1. trigonal LiInGeF₆ (No. 149): PET-MAD-S 1.6 (machine-learned potential) volume of the conventional unit cell 136.5 Å³, number of atoms in the cell 9